compound	space group	system	functional	remark	surface energy γ [J m⁻²]
ordered CdTe0.25Se0.75 (11-20)	No. 160	-	r²SCAN+rVV10	-	0.42
Ag1 Mg1 Sr1 (100)	No. 129	11.3 Å film	rev-vdW-DF2	doubtful: it includes the strain energy of another functional's geometry	0.69
L12 MnNi3	Pm-3m	(110) surface, ending in half a plane of Ni over MnNi	r²SCAN	-	2.47
O2 Zr3 (0001)	No. 167	-	r²SCAN	-	1.76
ordered CdS0.2Se0.8 (100)	No. 119	8.5 Å film	Stillinger-Weber (force field)	-	0.80
Hg1 Te3 Zn2 (100)	No. 44	-	r²SCAN	-	0.25
Ag1 Cs2 Rb1 (001)	No. 11	-	r²SCAN	-	0.09
In2 Pd4 Ti3 (10-10)	No. 164	15.4 Å film	WC	doubtful: it includes the strain energy of another functional's geometry	1.74
ordered GaSb0.5P0.5 (101)	No. 122	half a layer of Ga termination above Sb	r²SCAN	-	0.95
Ag3 Ca3 Zn8 (011)	No. 71	-	r²SCAN+rVV10	-	1.12
Ge1 In2 N4 Zn1 (001)	No. 121	-	r²SCAN	may be polar	2.26
B1 Ta1 W1 (170)	No. 63	-	r²SCAN	-	3.69
Cs1 O3 Pa1 (100)	No. 221	-	r²SCAN	may be polar	1.19
Ti1 V2 (101)	No. 139	-	GGA-PBEsol	-	2.25
Ba2 Hf1 O6 Ta1 (100)	No. 225	-	r²SCAN	-	1.25
Mo3 Nb2 Ta1 (103)	No. 123	Mo3 Nb2 Ta1 termination above Mo3 Nb2 Ta1	r²SCAN	-	2.80
In3 Se4 Tl1 (310)	No. 97	-	r²SCAN+rVV10	-	0.37
CoCuSn4	P4/mmm	(101) surface, 7.2 Å film	GGA-PBEsol	-	0.68
Po2 Sb2 Te1 (0001)	No. 166	-	r²SCAN+rVV10	-	0.21
Cu1 Hf1 Se3 Tl1 (011)	No. 63	Cu termination above Se	r²SCAN	-	0.35
brownmillerite Sr2Fe2O5 (310)	No. 46	-	r²SCAN	may be polar	1.15
Ag9 Cu1 (110)	No. 83	18.0 Å film	DFT-LDA	doubtful: it includes the strain energy of another functional's geometry	1.65
Be1 Co2 Ti1 (210)	No. 225	no spin	r²SCAN	-	3.11
S2 Zr5 (11-1)	No. 15	-	r²SCAN	-	1.50